{"compound": "AgMgY₂", "system": "(110)-oriented film, slab thickness of about 10 Å", "method": "r²SCAN", "DOS within ~0.2 eV of E_F [states/eV per atom]": 0.957}
{"compound": "tetragonal Al₂LaPd₂", "space_group": "P4/nmm, No. 129", "method": "r²SCAN", "DOS within ~0.2 eV of E_F [states/eV per atom]": 0.659}